{"formula": "AlCeTlS4", "sg": "P21/m", "xc": "r2SCAN+rVV10 shifted to the HSE06 gap", "long-wavelength refractive index": 2.79, "high-frequency dielectric constant ε∞": 7.77, "optical constant n at 589 nm": 3.38, "Δn(λ → ∞)": 0.224, "birefringence at 589 nm": 0.375, "E_onset (direct absorption, α = 1/μm) [eV]": 1.38}
{"formula": "PbMgZnF6", "sg": "P-31c", "xc": "r2SCAN shifted to the HSE06 gap with spin–orbit coupling", "long-wavelength refractive index": 1.59, "high-frequency dielectric constant ε∞": 2.52, "optical constant n at 589 nm": 1.61, "Δn(λ → ∞)": 0.008, "birefringence at 589 nm": 0.008, "Abbe value": 42}
{"formula": "Np2NaK3S6", "sg": "C2/m", "xc": "r2SCAN+rVV10 shifted to the HSE06 gap", "long-wavelength refractive index": 2.14, "high-frequency dielectric constant ε∞": 4.60, "optical constant n at 589 nm": 2.27, "Δn(λ → ∞)": 0.159, "birefringence at 589 nm": 0.258, "E_onset (direct absorption, α = 1/μm) [eV]": 2.61}
{"formula": "MoMgCsCl6", "sg": "P312", "xc": "r2SCAN+U+rVV10 shifted to the HSE06 gap", "long-wavelength refractive index": 1.72, "high-frequency dielectric constant ε∞": 2.97, "optical constant n at 589 nm": 1.76, "Δn(λ → ∞)": 0.007, "birefringence at 589 nm": 0.010, "Abbe value": 30}
{"formula": "V6Sr8O19", "sg": "C2", "xc": "r2SCAN+U shifted to the HSE06 gap", "long-wavelength refractive index": 2.34, "high-frequency dielectric constant ε∞": 5.50, "optical constant n at 589 nm": 2.75, "Δn(λ → ∞)": 0.095, "birefringence at 589 nm": 1.292, "E_onset (direct absorption, α = 1/μm) [eV]": 1.87}
{"formula": "defect chalcopyrite In2HgSe4", "xc": "r2SCAN+rVV10 shifted to the HSE06 gap", "long-wavelength refractive index": 2.74, "high-frequency dielectric constant ε∞": 7.52, "optical constant n at 589 nm": 3.03, "Δn(λ → ∞)": 0.026, "birefringence at 589 nm": 0.050, "E_onset (direct absorption, α = 1/μm) [eV]": 1.49}
{"formula": "Nb2Mn2O7", "sg": "C2/m", "xc": "r2SCAN+U shifted to the HSE06 gap", "long-wavelength refractive index": 2.01, "high-frequency dielectric constant ε∞": 4.05, "optical constant n at 589 nm": 2.08, "Δn(λ → ∞)": 0.092, "birefringence at 589 nm": 0.109, "Abbe value": 20}
{"formula": "MgTl2F8", "sg": "C2/m", "xc": "r2SCAN shifted to the HSE06 gap", "long-wavelength refractive index": 1.61, "high-frequency dielectric constant ε∞": 2.59, "optical constant n at 589 nm": 1.63, "Δn(λ → ∞)": 0.062, "birefringence at 589 nm": 0.064, "Abbe value": 38}
{"formula": "MgGeO3", "sg": "Pmma", "xc": "r2SCAN shifted to the HSE06 gap", "long-wavelength refractive index": 1.73, "high-frequency dielectric constant ε∞": 3.00, "optical constant n at 589 nm": 1.76, "Δn(λ → ∞)": 0.011, "birefringence at 589 nm": 0.011, "Abbe value": 45, "measured": "MgGeO3 (phase not stated): refractive index 1.759 (at 589 nm, greatest principal value)"}
{"formula": "V2O5", "sg": "Pnma", "xc": "r2SCAN+rVV10 shifted to the HSE06 gap", "long-wavelength refractive index": 2.22, "high-frequency dielectric constant ε∞": 4.93, "optical constant n at 589 nm": 2.31, "Δn(λ → ∞)": 0.117, "birefringence at 589 nm": 0.126, "Abbe value": 17, "measured": "V2O5 (Pmmn): refractive index 2.42, electronic permittivity 4"}
{"formula": "MgB12H12", "sg": "Cc", "xc": "r2SCAN+rVV10 shifted to the HSE06 gap", "long-wavelength refractive index": 1.89, "high-frequency dielectric constant ε∞": 3.56, "optical constant n at 589 nm": 1.92, "Δn(λ → ∞)": 0.038, "birefringence at 589 nm": 0.042, "Abbe value": 39}
{"formula": "Pm2CePN5", "sg": "I4/mcm", "xc": "r2SCAN shifted to the HSE06 gap", "long-wavelength refractive index": 3.32, "high-frequency dielectric constant ε∞": 11.1, "optical constant n at 589 nm": 2.34, "Δn(λ → ∞)": 0.092, "birefringence at 589 nm": 0.001, "E_onset (direct absorption, α = 1/μm) [eV]": 1.17}
{"formula": "HfGa5Y3O14", "sg": "P321", "xc": "r2SCAN shifted to the HSE06 gap", "long-wavelength refractive index": 1.88, "high-frequency dielectric constant ε∞": 3.55, "optical constant n at 589 nm": 1.91, "Δn(λ → ∞)": 0.048, "birefringence at 589 nm": 0.051, "Abbe value": 47}
{"formula": "FeCoYb2O6", "sg": "C2/m", "xc": "r2SCAN+U shifted to the HSE06 gap", "long-wavelength refractive index": 2.21, "high-frequency dielectric constant ε∞": 4.87, "optical constant n at 589 nm": 2.29, "Δn(λ → ∞)": 0.046, "birefringence at 589 nm": 0.073, "Abbe value": 18}
{"formula": "Ba3BAsS7", "sg": "Pnma", "xc": "r2SCAN+rVV10 shifted to the HSE06 gap", "long-wavelength refractive index": 2.21, "high-frequency dielectric constant ε∞": 4.89, "optical constant n at 589 nm": 2.31, "Δn(λ → ∞)": 0.098, "birefringence at 589 nm": 0.127, "E_onset (direct absorption, α = 1/μm) [eV]": 2.94}
{"formula": "Cr2MnAg2Se6", "sg": "C2/m", "xc": "r2SCAN shifted to the HSE06 gap", "long-wavelength refractive index": 4.03, "high-frequency dielectric constant ε∞": 16.2, "optical constant n at 589 nm": 3.70, "Δn(λ → ∞)": 0.753, "birefringence at 589 nm": 0.279, "E_onset (direct absorption, α = 1/μm) [eV]": 0.57}
{"formula": "NbInO4", "sg": "Cmmm", "xc": "r2SCAN shifted to the HSE06 gap", "long-wavelength refractive index": 2.17, "high-frequency dielectric constant ε∞": 4.69, "optical constant n at 589 nm": 2.23, "Δn(λ → ∞)": 0.232, "birefringence at 589 nm": 0.252, "Abbe value": 24}
{"formula": "C15H18N4O3", "sg": "P21", "xc": "r2SCAN+rVV10 shifted to the HSE06 gap", "long-wavelength refractive index": 1.72, "high-frequency dielectric constant ε∞": 2.95, "optical constant n at 589 nm": 1.75, "Δn(λ → ∞)": 0.175, "birefringence at 589 nm": 0.193, "Abbe value": 30}
{"formula": "scheelite-type PrAsO4", "xc": "r2SCAN shifted to the HSE06 gap", "long-wavelength refractive index": 1.87, "high-frequency dielectric constant ε∞": 3.50, "optical constant n at 589 nm": 1.89, "Δn(λ → ∞)": 0.017, "birefringence at 589 nm": 0.018, "Abbe value": 53}
{"formula": "UNa2K2S4", "sg": "C2/m", "xc": "r2SCAN+rVV10 shifted to the HSE06 gap", "long-wavelength refractive index": 1.89, "high-frequency dielectric constant ε∞": 3.58, "optical constant n at 589 nm": 1.96, "Δn(λ → ∞)": 0.100, "birefringence at 589 nm": 0.117, "Abbe value": 19}
{"formula": "Pt3NiTl2Se6", "sg": "P-3m1", "xc": "r2SCAN shifted to the HSE06 gap", "long-wavelength refractive index": 5.18, "high-frequency dielectric constant ε∞": 26.8, "optical constant n at 589 nm": 3.95, "Δn(λ → ∞)": 0.593, "birefringence at 589 nm": 0.057, "E_onset (direct absorption, α = 1/μm) [eV]": 0.40}
{"formula": "LaNbO6Te", "sg": "P-1", "xc": "r2SCAN shifted to the HSE06 gap", "long-wavelength refractive index": 2.09, "high-frequency dielectric constant ε∞": 4.36, "optical constant n at 589 nm": 2.14, "Δn(λ → ∞)": 0.068, "birefringence at 589 nm": 0.077, "Abbe value": 30}
{"formula": "Li3V2H2P4O16", "sg": "P1", "xc": "r2SCAN+U shifted to the HSE06 gap", "long-wavelength refractive index": 1.82, "high-frequency dielectric constant ε∞": 3.32, "optical constant n at 589 nm": 1.47, "Δn(λ → ∞)": 0.160, "birefringence at 589 nm": 0.764, "E_onset (direct absorption, α = 1/μm) [eV]": 1.84}
{"formula": "C14H14Br4O5", "sg": "P-1", "xc": "r2SCAN+rVV10 shifted to the HSE06 gap", "long-wavelength refractive index": 1.80, "high-frequency dielectric constant ε∞": 3.24, "optical constant n at 589 nm": 1.84, "Δn(λ → ∞)": 0.359, "birefringence at 589 nm": 0.401, "Abbe value": 24}